Computed values

DFT (r2SCAN) gives Sc4FeCu (P4/mmm, No. 123) a modulus of rigidity (G) of 29.1 GPa, a modulus of elasticity of 76.5 GPa, a transverse contraction ratio of 0.31, a crystal density of 4.17 g/cm³, an incompressibility K of 68.4 GPa and a universal anisotropy index A^U of 0.59. r2SCAN+rVV10 gives Lu(OH)2Cl (P2_1/m, No. 11) a modulus of rigidity (G) of 36.6 GPa, a modulus of elasticity of 92.4 GPa, a transverse contraction ratio of 0.26, a crystal density of 6.02 g/cm³, an incompressibility K of 61.1 GPa and a universal anisotropy index A^U of 1.4.